With r2SCAN + SOC, we obtain for ordered Mg0.5Hg0.5S in No. 156 (remark: The undoped crystal's own electrons and holes change the coefficient by 10 μV/K or more up to 10¹⁸ per cm³ at 900 K, and the second set's often at heavier doping and lower temperature too. Those values hang on the gap, and on giving electrons and holes the same relaxation time. r2SCAN usually makes a gap too narrow. HSE06 gives these bands a gap of 1.72 eV) a undoped conductivity over relaxation time (a, 600 K) of 0.00011 ×10¹⁸ per Ω m s, a undoped conductivity over relaxation time (a, 900 K) of 0.0075 ×10¹⁸ per Ω m s, a undoped conductivity over relaxation time (c, 600 K) of 7e-05 ×10¹⁸ per Ω m s and a undoped conductivity over relaxation time (c, 900 K) of 0.0049 ×10¹⁸ per Ω m s.
Calculations on RbAu3Se2 in No. 164 with HSE06 + SOC yield a undoped conductivity over relaxation time (a, 900 K) of 0.00015 ×10¹⁸ per Ω m s and a undoped conductivity over relaxation time (c, 900 K) of 7.3e-05 ×10¹⁸ per Ω m s.
Calculations on FeAsP in No. 14 with r2SCAN + SOC (remark: The undoped crystal's own electrons and holes change the coefficient by 10 μV/K or more up to 10¹⁹ per cm³ at 600 K and up to 10²⁰ at 900 K, and the second set's often at heavier doping and lower temperature too. Those values, of which some even have their sign reversed, hang on the gap, and on giving electrons and holes the same relaxation time. r2SCAN usually makes a gap too narrow) yield a undoped conductivity over relaxation time (best conducting, 300 K) of 0.00015 ×10¹⁸ per Ω m s, a undoped conductivity over relaxation time (best conducting, 600 K) of 0.090 ×10¹⁸ per Ω m s, a undoped conductivity over relaxation time (best conducting, 900 K) of 0.92 ×10¹⁸ per Ω m s, a undoped conductivity over relaxation time (second, 300 K) of 0.00010 ×10¹⁸ per Ω m s, a undoped conductivity over relaxation time (second, 600 K) of 0.072 ×10¹⁸ per Ω m s and a undoped conductivity over relaxation time (second, 900 K) of 0.80 ×10¹⁸ per Ω m s.
Calculations on CdAl4Sb4S in No. 160 with r2SCAN + SOC (remark: The undoped crystal's own electrons and holes change the coefficient by 10 μV/K or more up to 10¹⁸ per cm³ at 900 K, and the second set's often at heavier doping and lower temperature too. Those values hang on the gap, and on giving electrons and holes the same relaxation time. r2SCAN usually makes a gap too narrow. HSE06 gives these bands a gap of 1.14 eV) yield a undoped conductivity over relaxation time (600 K) of 0.00076 ×10¹⁸ per Ω m s and a undoped conductivity over relaxation time (900 K) of 0.019 ×10¹⁸ per Ω m s.
With HSE06 + SOC, we obtain for Ba2GeTe2S2 in No. 11 a undoped conductivity over relaxation time (900 K) of 0.00048 ×10¹⁸ per Ω m s.
Calculations on AgInGeSe4 in No. 82 with r2SCAN + SOC yield a undoped conductivity over relaxation time (900 K) of 0.0013 ×10¹⁸ per Ω m s.
Calculations on CuGaTeS in No. 9 with HSE06 + SOC yield a undoped conductivity over relaxation time (900 K) of 0.00025 ×10¹⁸ per Ω m s.
With HSE06 + SOC, we obtain for cubic GeTe in No. 225 a undoped conductivity over relaxation time (300 K) of 0.0097 ×10¹⁸ per Ω m s, a undoped conductivity over relaxation time (600 K) of 0.70 ×10¹⁸ per Ω m s and a undoped conductivity over relaxation time (900 K) of 4.7 ×10¹⁸ per Ω m s.
With r2SCAN + SOC, we obtain for CsAg3Se2 in No. 12 (remark: The undoped crystal's own electrons and holes change the coefficient by 10 μV/K or more up to 10¹⁸ per cm³ at 600 K and up to 10¹⁹ at 900 K, and the second set's often at heavier doping and lower temperature too. Those values, of which some even have their sign reversed, hang on the gap, and on giving electrons and holes the same relaxation time. r2SCAN usually makes a gap too narrow. HSE06 gives these bands a gap of 0.94 eV) a undoped conductivity over relaxation time (best conducting, 300 K) of 0.00019 ×10¹⁸ per Ω m s, a undoped conductivity over relaxation time (best conducting, 600 K) of 0.055 ×10¹⁸ per Ω m s, a undoped conductivity over relaxation time (best conducting, 900 K) of 0.43 ×10¹⁸ per Ω m s, a undoped conductivity over relaxation time (second, 300 K) of 0.00011 ×10¹⁸ per Ω m s, a undoped conductivity over relaxation time (second, 600 K) of 0.037 ×10¹⁸ per Ω m s and a undoped conductivity over relaxation time (second, 900 K) of 0.32 ×10¹⁸ per Ω m s.
With r2SCAN + SOC, we obtain for ordered ZnTe0.5Se0.5 in No. 122 a undoped conductivity over relaxation time (a, 900 K) of 0.00017 ×10¹⁸ per Ω m s and a undoped conductivity over relaxation time (c, 900 K) of 0.00017 ×10¹⁸ per Ω m s.
With HSE06 + SOC, we obtain for SrZnPF in P4/nmm a undoped conductivity over relaxation time (a, 900 K) of 0.00046 ×10¹⁸ per Ω m s and a undoped conductivity over relaxation time (c, 900 K) of 2e-05 ×10¹⁸ per Ω m s.
With r2SCAN + SOC, we obtain for BaMgSi in P4/nmm (remark: The undoped crystal's own electrons and holes change the coefficient by 10 μV/K or more up to 10²⁰ per cm³ at 300 K, up to 10²⁰ at 600 K and up to 10²¹ at 900 K, and the second set's often at heavier doping and lower temperature too. Those values hang on the overlap, and on giving electrons and holes the same relaxation time. r2SCAN can close a real gap. HSE06 gives these bands no gap) a undoped conductivity over relaxation time (300 K) of 28 ×10¹⁸ per Ω m s, a undoped conductivity over relaxation time (600 K) of 29 ×10¹⁸ per Ω m s and a undoped conductivity over relaxation time (900 K) of 31 ×10¹⁸ per Ω m s.
Calculations on SrMgSn in No. 62 with r2SCAN + SOC (remark: The undoped crystal's own electrons and holes change the coefficient by 10 μV/K or more up to 10¹⁹ per cm³ at 300 K, up to 10²⁰ at 600 K and up to 10²⁰ at 900 K, and the second set's often at heavier doping and lower temperature too. Those values, of which some even have their sign reversed, hang on the overlap, and on giving electrons and holes the same relaxation time. r2SCAN can close a real gap. HSE06 gives these bands no gap) yield a undoped conductivity over relaxation time (c, 300 K) of 1.5 ×10¹⁸ per Ω m s, a undoped conductivity over relaxation time (c, 600 K) of 4.6 ×10¹⁸ per Ω m s and a undoped conductivity over relaxation time (c, 900 K) of 8.9 ×10¹⁸ per Ω m s.
With r2SCAN + SOC, we obtain for ordered Mg0.5Hg0.5Se in No. 8 (remark: The undoped crystal's own electrons and holes change the coefficient by 10 μV/K or more up to 10¹⁸ per cm³ at 900 K, and the second set's often at heavier doping and lower temperature too. Those values hang on the gap, and on giving electrons and holes the same relaxation time. r2SCAN usually makes a gap too narrow. HSE06 gives these bands a gap of 1.43 eV) a undoped conductivity over relaxation time (600 K) of 0.00024 ×10¹⁸ per Ω m s and a undoped conductivity over relaxation time (900 K) of 0.012 ×10¹⁸ per Ω m s.
With HSE06 + SOC, we obtain for Cd8Te7Se in F-43m a undoped conductivity over relaxation time (600 K) of 6.5e-05 ×10¹⁸ per Ω m s and a undoped conductivity over relaxation time (900 K) of 0.0044 ×10¹⁸ per Ω m s.
With r2SCAN + SOC, we obtain for CsLuCdTe3 in No. 63 a undoped conductivity over relaxation time (900 K) of 0.00030 ×10¹⁸ per Ω m s.
With HSE06 + SOC, we obtain for ordered InAs0.75P0.25 in No. 25 a undoped conductivity over relaxation time (a, 600 K) of 0.0095 ×10¹⁸ per Ω m s, a undoped conductivity over relaxation time (a, 900 K) of 0.12 ×10¹⁸ per Ω m s, a undoped conductivity over relaxation time (c, 600 K) of 0.0091 ×10¹⁸ per Ω m s and a undoped conductivity over relaxation time (c, 900 K) of 0.11 ×10¹⁸ per Ω m s.
Calculations on ordered BiSbTe1.5Se1.5 in No. 160 with HSE06 + SOC yield a undoped conductivity over relaxation time (300 K) of 0.25 ×10¹⁸ per Ω m s, a undoped conductivity over relaxation time (600 K) of 1.0 ×10¹⁸ per Ω m s and a undoped conductivity over relaxation time (900 K) of 2.2 ×10¹⁸ per Ω m s.
With HSE06, we obtain for TmAgSi in No. 189 a undoped conductivity over relaxation time (a, 300 K) of 24 ×10¹⁸ per Ω m s, a undoped conductivity over relaxation time (a, 600 K) of 26 ×10¹⁸ per Ω m s, a undoped conductivity over relaxation time (a, 900 K) of 30 ×10¹⁸ per Ω m s, a undoped conductivity over relaxation time (c, 300 K) of 77 ×10¹⁸ per Ω m s, a undoped conductivity over relaxation time (c, 600 K) of 83 ×10¹⁸ per Ω m s and a undoped conductivity over relaxation time (c, 900 K) of 91 ×10¹⁸ per Ω m s.
With r2SCAN + SOC, we obtain for CaBiCuS3 in P21/m (remark: The undoped crystal's own electrons and holes change the coefficient by 10 μV/K or more up to 10¹⁹ per cm³ at 600 K and up to 10²⁰ at 900 K, and the second set's often at heavier doping and lower temperature too. Those values, of which some even have their sign reversed, hang on the gap, and on giving electrons and holes the same relaxation time. r2SCAN usually makes a gap too narrow. HSE06 gives these bands a gap of 1.22 eV) a undoped conductivity over relaxation time (third, 300 K) of 2.6e-06 ×10¹⁸ per Ω m s, a undoped conductivity over relaxation time (third, 600 K) of 0.0017 ×10¹⁸ per Ω m s and a undoped conductivity over relaxation time (third, 900 K) of 0.020 ×10¹⁸ per Ω m s.
With HSE06 + SOC, we obtain for SiAsSe3 in No. 148 a undoped conductivity over relaxation time (a, 900 K) of 0.00021 ×10¹⁸ per Ω m s and a undoped conductivity over relaxation time (c, 900 K) of 0.00035 ×10¹⁸ per Ω m s.
With r2SCAN + SOC, we obtain for Mg2Rh5AlB2 in No. 127 (remark: The undoped crystal's own electrons and holes change the coefficient by 10 μV/K or more up to 10²¹ per cm³ at 300 K, up to 10²¹ at 600 K and up to 10²¹ at 900 K, and the second set's often at heavier doping and lower temperature too. Those values hang on the overlap, and on giving electrons and holes the same relaxation time. r2SCAN can close a real gap) a undoped conductivity over relaxation time (a, 300 K) of 210 ×10¹⁸ per Ω m s, a undoped conductivity over relaxation time (a, 600 K) of 210 ×10¹⁸ per Ω m s, a undoped conductivity over relaxation time (a, 900 K) of 200 ×10¹⁸ per Ω m s, a undoped conductivity over relaxation time (c, 300 K) of 630 ×10¹⁸ per Ω m s, a undoped conductivity over relaxation time (c, 600 K) of 630 ×10¹⁸ per Ω m s and a undoped conductivity over relaxation time (c, 900 K) of 630 ×10¹⁸ per Ω m s.
Calculations on Ag2HgSiSe2S2 in No. 5 with HSE06 + SOC yield a undoped conductivity over relaxation time (900 K) of 0.0030 ×10¹⁸ per Ω m s.
With r2SCAN + SOC, we obtain for TlPd3O4 in No. 225 (remark: The undoped crystal's own electrons and holes change the coefficient by 10 μV/K or more up to 10¹⁸ per cm³ at 900 K, and the second set's often at heavier doping and lower temperature too. Those values hang on the gap, and on giving electrons and holes the same relaxation time. r2SCAN usually makes a gap too narrow. HSE06 gives these bands a gap of 1.96 eV) a undoped conductivity over relaxation time (600 K) of 4.8e-05 ×10¹⁸ per Ω m s and a undoped conductivity over relaxation time (900 K) of 0.0045 ×10¹⁸ per Ω m s.
Calculations on Cd2GeP4 in No. 62 with HSE06 + SOC yield a undoped conductivity over relaxation time (a, 600 K) of 4.2e-05 ×10¹⁸ per Ω m s, a undoped conductivity over relaxation time (a, 900 K) of 0.0048 ×10¹⁸ per Ω m s, a undoped conductivity over relaxation time (b, 600 K) of 4.1e-05 ×10¹⁸ per Ω m s, a undoped conductivity over relaxation time (b, 900 K) of 0.0047 ×10¹⁸ per Ω m s, a undoped conductivity over relaxation time (c, 600 K) of 2.8e-05 ×10¹⁸ per Ω m s and a undoped conductivity over relaxation time (c, 900 K) of 0.0030 ×10¹⁸ per Ω m s.
Calculations on ErAs in No. 225 with HSE06 yield a undoped conductivity over relaxation time (300 K) of 77 ×10¹⁸ per Ω m s, a undoped conductivity over relaxation time (600 K) of 79 ×10¹⁸ per Ω m s and a undoped conductivity over relaxation time (900 K) of 81 ×10¹⁸ per Ω m s.
Calculations on Bi2MgS4 in No. 12 with r2SCAN + SOC yield a undoped conductivity over relaxation time (900 K) of 0.0012 ×10¹⁸ per Ω m s.
With r2SCAN + SOC, we obtain for ordered Cd0.6Zn0.4Te0.2Se0.8 in No. 44 (remark: The undoped crystal's own electrons and holes change the coefficient by 10 μV/K or more up to 10¹⁸ per cm³ at 900 K, and the second set's often at heavier doping and lower temperature too. Those values hang on the gap, and on giving electrons and holes the same relaxation time. r2SCAN usually makes a gap too narrow. HSE06 gives these bands a gap of 1.21 eV) a undoped conductivity over relaxation time (a, 600 K) of 0.0022 ×10¹⁸ per Ω m s, a undoped conductivity over relaxation time (a, 900 K) of 0.049 ×10¹⁸ per Ω m s, a undoped conductivity over relaxation time (b, 600 K) of 0.0014 ×10¹⁸ per Ω m s, a undoped conductivity over relaxation time (b, 900 K) of 0.032 ×10¹⁸ per Ω m s, a undoped conductivity over relaxation time (c, 600 K) of 0.0015 ×10¹⁸ per Ω m s and a undoped conductivity over relaxation time (c, 900 K) of 0.034 ×10¹⁸ per Ω m s.
With r2SCAN + SOC, we obtain for Rb2Hg2PdCl8 in C2/m (remark: The holes are so heavy that they may hop rather than move in bands, which the calculation assumes) a undoped conductivity over relaxation time (best conducting, 900 K) of 0.00028 ×10¹⁸ per Ω m s, a undoped conductivity over relaxation time (second, 900 K) of 1e-05 ×10¹⁸ per Ω m s and a undoped conductivity over relaxation time (third, 900 K) of 7.2e-06 ×10¹⁸ per Ω m s.
With r2SCAN + SOC, we obtain for NiPt2Se6 in No. 12 (remark: The undoped crystal's own electrons and holes change the coefficient by 10 μV/K or more up to 10²⁰ per cm³ at 300 K, up to 10²⁰ at 600 K and up to 10²¹ at 900 K, and the second set's often at heavier doping and lower temperature too. Those values, of which some even have their sign reversed, hang on the overlap, and on giving electrons and holes the same relaxation time. r2SCAN can close a real gap. HSE06 gives these bands a gap of 0.11 eV) a undoped conductivity over relaxation time (third, 300 K) of 9.7 ×10¹⁸ per Ω m s, a undoped conductivity over relaxation time (third, 600 K) of 15 ×10¹⁸ per Ω m s and a undoped conductivity over relaxation time (third, 900 K) of 19 ×10¹⁸ per Ω m s.
Calculations on BaAg2TiS4 in No. 23 with r2SCAN + SOC (remark: The undoped crystal's own electrons and holes change the coefficient by 10 μV/K or more up to 10¹⁸ per cm³ at 600 K and up to 10¹⁹ at 900 K, and the second set's often at heavier doping and lower temperature too. Those values hang on the gap, and on giving electrons and holes the same relaxation time. r2SCAN usually makes a gap too narrow. HSE06 gives these bands a gap of 1.25 eV) yield a undoped conductivity over relaxation time (300 K) of 1.9e-05 ×10¹⁸ per Ω m s, a undoped conductivity over relaxation time (600 K) of 0.016 ×10¹⁸ per Ω m s and a undoped conductivity over relaxation time (900 K) of 0.20 ×10¹⁸ per Ω m s.
Calculations on hexagonal SmH3 in No. 165 with r2SCAN + SOC (remark: The undoped crystal's own electrons and holes change the coefficient by 10 μV/K or more up to 10¹⁸ per cm³ at 300 K, up to 10¹⁹ at 600 K and up to 10¹⁹ at 900 K, and the second set's often at heavier doping and lower temperature too. Those values hang on the gap, and on giving electrons and holes the same relaxation time. r2SCAN usually makes a gap too narrow. In the DFT code and without spin-orbit coupling, HSE06 gives these bands a gap of 0.43 eV) yield a undoped conductivity over relaxation time (a, 300 K) of 0.052 ×10¹⁸ per Ω m s, a undoped conductivity over relaxation time (a, 600 K) of 0.56 ×10¹⁸ per Ω m s, a undoped conductivity over relaxation time (a, 900 K) of 1.6 ×10¹⁸ per Ω m s, a undoped conductivity over relaxation time (c, 300 K) of 0.056 ×10¹⁸ per Ω m s, a undoped conductivity over relaxation time (c, 600 K) of 0.60 ×10¹⁸ per Ω m s and a undoped conductivity over relaxation time (c, 900 K) of 1.7 ×10¹⁸ per Ω m s.